Computed values

Task: estimate the r2SCAN with HSE06 band edges result for a native Lu interstitial (Lu(i)) in zircon-type lutetium vanadate (#141) (remark: further charges may be stable).
Answer: emission FWHM at 300 K for hole capture in charge state +2 0.69 eV